Simulation summary

Formula, Space group, Method, Formation energy [eV atom⁻¹], lab value
W5Mo, C2/m, PET-OMAD-S (machine-learned potential), 0.00, -
CuInTe2 (copper indium ditelluride), I-42d, SevenNet-0 (machine-learned potential), -0.30, formation enthalpy = -107.1 kJ/mol